scheelite-type potassium periodate; PBE; volume of the conventional unit cell (24 atoms): 448.6 Å³; volume per atom: 18.69 Å³
MgScZr2C in #123; AM05; unit-cell volume (Z = 1): 94.59 Å³; volume per atom: 18.92 Å³
InMoN2 in #12; r2SCAN; volume of the conventional unit cell: 254.4 Å³; number of formula units Z: 4
CaMgSe2 in #160; r2SCAN; unit-cell volume (hexagonal axes): 280.6 Å³; number of formula units Z: 3
CrCu5Ga2 in #123; r2SCAN; volume of the unit cell: 101.1 Å³; number of atoms in the cell: 8
Eu2Bi2Te2S3 in #164; r2SCAN+rVV10; unit cell volume (Z = 1): 261.6 Å³
NdAuAl in #189; PET-OMat-S (machine-learned potential); volume of the conventional unit cell: 203.9 Å³; number of atoms in the cell: 9
GaAlSbAs in I212121; PBE; volume of the conventional unit cell: 427.4 Å³; number of formula units Z: 4
SrPdGaGe2 in #119; r2SCAN; cell volume V: 201.5 Å³; number of formula units Z: 2
Mn2GeO6 in C2/m; HSE06; volume of the conventional unit cell: 568.1 Å³; number of formula units Z: 6
Ag2BiAlSe4 in #12; PET-OMat-S (machine-learned potential); volume of the unit cell (16 atoms): 364.1 Å³
TaNb2Mn9 in R-3m; r2SCAN; conventional cell volume (hexagonal axes, 36 atoms): 513.4 Å³